At the HSE06 level, rock-salt ZnS (Fm-3m) shows a conventional cell volume of 131.0 Å³ and a number of atoms in the cell of 8.

According to WC, NiFe3 (Fm-3m) has a conventional cell volume (Z = 4) of 180.1 Å³ and a volume per atom of 11.26 Å³.

According to PET-OMat-S (machine-learned potential), NiBe12 (I4/mmm) has a volume of the unit cell (Z = 2) of 212.5 Å³.

At the MACE-MPA-0 (machine-learned potential) level, α-cristobalite GeO2 (P41212) shows a cell volume V (Z = 4) of 193.2 Å³.

At the PBEsol level, MoTi3N2 (Imm2) shows a conventional cell volume of 146.3 Å³, a number of atoms in the cell of 12 and a volume per atom of 12.19 Å³.

At the LDA level, zinc-blende AlSb shows a unit cell volume (Z = 4) of 230.5 Å³.

According to r2SCAN+rVV10, BeSnBO3F (P3) has a conventional cell volume of 84.91 Å³, a number of atoms in the cell of 7 and a volume per atom of 12.13 Å³.

According to r²SCAN, WTiHfC3 (Imm2) has a cell volume V (12 atoms) of 130.7 Å³.